According to r²SCAN, Sc2ZrGa [P4/mmm] has a volume-normalized absorption cross section of a small nanosphere in water (400–700 nm) of 19 μm²/μm³ and a volume-normalized absorption cross section of a small nanosphere in water (700–1350 nm) of 4.5 μm²/μm³.

According to r²SCAN, Zr4SnSbN2 [P-6m2] has a volume-normalized absorption cross section of a small nanosphere in water (400–700 nm) of 15 μm²/μm³ and a volume-normalized absorption cross section of a small nanosphere in water (700–1350 nm) of 5.5 μm²/μm³.

At the r²SCAN level, ScCu [Pnma] shows a volume-normalized absorption cross section of a small nanosphere in water (400–700 nm) of 22 μm²/μm³ and a volume-normalized absorption cross section of a small nanosphere in water (700–1350 nm) of 7.0 μm²/μm³.

According to r²SCAN, IrCu3Zn [P21/m] has a volume-normalized absorption cross section of a small nanosphere in water (400–700 nm) of 16 μm²/μm³ and a volume-normalized absorption cross section of a small nanosphere in water (700–1350 nm) of 4.8 μm²/μm³.

According to r²SCAN, HoAl3 [R-3m] has a volume-normalized absorption cross section of a small nanosphere in water (400–700 nm) of 10 μm²/μm³ and a volume-normalized absorption cross section of a small nanosphere in water (700–1350 nm) of 4.0 μm²/μm³.

At the r²SCAN level, SrPt5P2 [Immm] shows a volume-normalized absorption cross section of a small nanosphere in water (400–700 nm) of 18 μm²/μm³ and a volume-normalized absorption cross section of a small nanosphere in water (700–1350 nm) of 7.3 μm²/μm³.

At the r²SCAN level, Au3In [I4/mmm] shows a volume-normalized absorption cross section of a small nanosphere in water (400–700 nm) of 20 μm²/μm³ and a volume-normalized absorption cross section of a small nanosphere in water (700–1350 nm) of 2.4 μm²/μm³.

At the r²SCAN level, SrPdAl4 [Cmcm] shows a volume-normalized absorption cross section of a small nanosphere in water (400–700 nm) of 15 μm²/μm³ and a volume-normalized absorption cross section of a small nanosphere in water (700–1350 nm) of 4.3 μm²/μm³.

According to r²SCAN, Ti2Pt2In [P4/mbm] has a volume-normalized absorption cross section of a small nanosphere in water (400–700 nm) of 14 μm²/μm³ and a volume-normalized absorption cross section of a small nanosphere in water (700–1350 nm) of 4.0 μm²/μm³.

At the r²SCAN level, NbV2Sn [P4/mmm] shows a volume-normalized absorption cross section of a small nanosphere in water (400–700 nm) of 11 μm²/μm³ and a volume-normalized absorption cross section of a small nanosphere in water (700–1350 nm) of 3.6 μm²/μm³.

According to r²SCAN, Cu4Au3Al4 [I4/mmm] has a volume-normalized absorption cross section of a small nanosphere in water (400–700 nm) of 16 μm²/μm³ and a volume-normalized absorption cross section of a small nanosphere in water (700–1350 nm) of 3.3 μm²/μm³.

According to r²SCAN, Zr2VN2 [C2/m] has a volume-normalized absorption cross section of a small nanosphere in water (400–700 nm) of 15 μm²/μm³ and a volume-normalized absorption cross section of a small nanosphere in water (700–1350 nm) of 5.6 μm²/μm³.

At the r²SCAN level, LiEuAsS3 [P21/c] shows a volume-normalized absorption cross section of a small nanosphere in water (400–700 nm) of 3.1 μm²/μm³ and a volume-normalized absorption cross section of a small nanosphere in water (700–1350 nm) of 3.1 μm²/μm³.

According to r²SCAN, Nb6CrRu [I4/mmm] has a volume-normalized absorption cross section of a small nanosphere in water (400–700 nm) of 11 μm²/μm³ and a volume-normalized absorption cross section of a small nanosphere in water (700–1350 nm) of 3.5 μm²/μm³.

According to r²SCAN, Ir5CuZn6 [Cmmm] has a volume-normalized absorption cross section of a small nanosphere in water (400–700 nm) of 18 μm²/μm³ and a volume-normalized absorption cross section of a small nanosphere in water (700–1350 nm) of 5.9 μm²/μm³.

According to r²SCAN, GdRhPt [Imma] has a volume-normalized absorption cross section of a small nanosphere in water (400–700 nm) of 13 μm²/μm³ and a volume-normalized absorption cross section of a small nanosphere in water (700–1350 nm) of 3.6 μm²/μm³.